Computed values

With LDA, we obtain for chalcopyrite ZnSnAs<sub>2</sub> a cell volume (Z = 4) of 388.7 Å³.

Calculations on As1 F5 in P6<sub>3</sub>/mmc with r2SCAN+rVV10 yield a cell volume (Z = 2) of 164.4 Å³.

Calculations on C1 N3 Zr4 in Amm2 with SevenNet-l3i5 (machine-learned potential) yield a cell volume (Z = 2) of 208.5 Å³.

Calculations on NaAgIn2Te4 in I-42m with PET-OMat-S+D3(BJ) (machine-learned potential) yield a cell volume of 564.2 Å³, a number of formula units Z of 2 and a volume per atom of 35.26 Å³.

Calculations on Mo1 S4 W1 in P-6m2 with PET-OMAD-S+D3(BJ) (machine-learned potential) yield a cell volume of 98.42 Å³ and a number of formula units Z of 1.

Calculations on Ag3 Ga2 In1 Se6 in I-4 with r2SCAN+rVV10 yield a cell volume of 1224 Å³, a number of atoms in the cell of 48 and a volume per atom of 25.49 Å³.

With PET-MAD-S 1.6 (machine-learned potential), we obtain for white tin (Sn) a cell volume (4 atoms) of 110.3 Å³.

With PBEsol, we obtain for In2 Se4 Zn1 in P-42m a cell volume (Z = 1) of 185.6 Å³ and a volume per atom of 26.52 Å³.